Simulation summary

r2SCANh predicts that Cl2 F1 La2 N1 (space group Ibam) has a cell volume V of 487.4 Å³ and a number of atoms in the cell of 24. DFT-HSE06 gives Cs1 F6 Os1 (space group R-3m) a volume of the conventional unit cell (hexagonal axes, Z = 3) of 475.3 Å³. DFT-PBE predicts that ordered SrSe0.5S0.5 (space group P4/mmm) has a cell volume V of 118.0 Å³, a number of atoms in the cell of 4 and a volume per atom of 29.49 Å³. PET-MAD-S 1.6+D3(BJ) (machine-learned potential) predicts that In2 S1 Se1 (space group P21/m) has a volume of the conventional unit cell of 200.6 Å³ and a number of formula units Z of 2. DFT-PBEsol predicts that TiTe (space group I41md) has a cell volume V of 164.1 Å³ and a number of formula units Z of 4. MS2 predicts that C15 HfMo2 has a unit-cell volume of 423.1 Å³ and a number of atoms in the cell of 24. DFT-r2SCAN predicts that Bi1 Mg2 O6 Sc1 (space group R3) has a conventional cell volume (hexagonal axes, Z = 3) of 348.6 Å³ and a volume per atom of 11.62 Å³. DFT-r2SCAN gives N21 Si17 (space group C2/m) a cell volume V (152 atoms) of 1702 Å³.